{"formula": "tetragonal Sc₂RuGe", "sg": "P4/mmm, tetragonal", "xc": "DFT (r2SCAN)", "E_hull [meV atom⁻¹]": 88, "cohesive energy [eV per atom]": 5.27, "total DOS at the Fermi energy [per eV per atom]": 0.31, "γ_band [mJ/(mol K²)]": 2.88, "mass density [g cm⁻³]": 6.27}
{"formula": "orthorhombic Li₇CuSi₂", "sg": "Pnma, orthorhombic", "xc": "DFT (r2SCAN)", "E_hull [meV atom⁻¹]": 3, "cohesive energy [eV per atom]": 2.67, "total DOS at the Fermi energy [per eV per atom]": 0.18, "γ_band [mJ/(mol K²)]": 4.1, "mass density [g cm⁻³]": 1.87}
{"formula": "orthorhombic Sr₄Pd₃Cu", "sg": "Pmm2, orthorhombic", "xc": "DFT (r2SCAN)", "E_hull [meV atom⁻¹]": 6, "cohesive energy [eV per atom]": 3.41, "total DOS at the Fermi energy [per eV per atom]": 0.35, "γ_band [mJ/(mol K²)]": 6.64, "mass density [g cm⁻³]": 5.54}
{"formula": "orthorhombic Tb₃Au₅Zn", "sg": "Cmcm, orthorhombic", "xc": "DFT (r2SCAN)", "remark": "4f levels left out", "E_hull [meV atom⁻¹]": 4, "total DOS at the Fermi energy [per eV per atom]": 0.64, "γ_band [mJ/(mol K²)]": 13.50, "mass density [g cm⁻³]": 13.64, "formation enthalpy with spin-orbit coupling [eV per atom]": -0.884}